Computed values

Bi3CdO5I (space group P21, monoclinic) by a learned potential, harmonic, on a structure that the potential relaxed and DFT didn't -> lowest zone-center optical phonon frequency (MLIP, imaginary shown as negative) 28 cm-1, MLIP highest zone-center phonon frequency without the non-analytical correction 568 cm-1, MLIP-predicted frequency of the softest cell-doubling mode (negative for an unstable mode) 12 cm-1, largest imaginary phonon frequency from a machine-learning potential (given as negative, 0 if none) 0 cm-1, maximum phonon frequency (machine-learning potential) 594 cm-1, ⟨ω_ph⟩ (ML potential) 234 cm-1
AgCuI2 (space group P3m1) by r²SCAN+D4 -> crystallographic density D_x 6.23 g/cm3, energy above the convex hull of competing phases 67 meV atom⁻¹
Re2Al3Ge (space group P4mm, tetragonal) by r2SCAN meta-GGA -> maximum on-site magnetic moment 0.25 μB, μ_0M_s 0.09 T, abs(P(E_F)) 62 %, magnetic energy difference ΔE = E_other − E_FM (lowest-energy other order) 6 meV per magnetic atom
SrMgO2 (space group P4/mmm, tetragonal) by r2SCAN meta-GGA -> isotropic shear modulus μ (Hill approximation) 76.45 GPa, VRH Young's modulus 187.7 GPa, VRH Poisson's ratio 0.228, polycrystalline longitudinal elastic wave velocity v_l 7.131 km s⁻¹, transverse acoustic velocity v_T in polycrystalline form 4.233 km s⁻¹, θ_D^el 579.0 K
Cs2NaAsBr6 (space group Fm-3m, cubic) by r²SCAN+rVV10 -> crystallographic density D_x 4.22 g/cm3, energy above the convex hull of competing phases 25 meV atom⁻¹, cohesive energy (E_coh) 2.87 eV per atom
RbMn3CrO8 (space group R3m, rhombohedral) by r²SCAN+rVV10 -> crystallographic density D_x 3.74 g/cm3, energy above the convex hull of competing phases 18 meV atom⁻¹, cohesive energy (E_coh) 5.07 eV per atom
CsVCl3 (space group P63/mmc, hexagonal), transition: Néel by r²SCAN+U+rVV10 fit to orders, mean field -> molecular-field Néel point (fit to ordered spin states) 508 K
CuCo3Ru4O12 (space group Im-3, cubic) by PBE+U -> crystallographic density D_x 6.64 g/cm3, electronic DOS g(E_F) 0.35 per eV per atom
CrV2O4 (space group I41/amd) by r²SCAN+U -> ΔE_f -2.3 eV per atom
LiPtH (space group P4/mmm, tetragonal) by r2SCAN meta-GGA -> phonon-limited resistivity along the most conductive direction at 300 K 1.78 μΩ-cm, ratio of the largest to the smallest principal resistivity 1.92, ρ_ph(77 K) from Ziman's formula with r2SCAN 0.36 μΩ-cm, r2SCAN phonon-limited TCR at 300 K 0.528 % per K, Drude momentum relaxation time at T = 300 K calculated with r²SCAN 23.7 fs, intraband plasma energy at the r2SCAN level 8.88 eV
LuPt6AgB2 (space group P6/mmm, hexagonal) by r2SCAN meta-GGA -> V/N 15 Å3/atom
TaFeSi (space group Pnma, orthorhombic) by DFT (PBE) -> ΔE_f -0.6 eV per atom
W3Cu (space group Pm-3m, cubic) by revPBE -> V/N 15 Å3/atom
Cd2BeSeTe2 (space group I-4m2, tetragonal) by DFT (PBE) -> V/N 29 Å3/atom
ordered Cd0.25Zn0.75Se (space group Cm, monoclinic) by Stillinger-Weber (force field) -> V/N 24 Å3/atom
AgMo (space group P4/nmm, tetragonal) by PET-OMAD-S (machine-learned potential) -> softest optical mode frequency at q = 0 (negative if unstable) 84.22 cm-1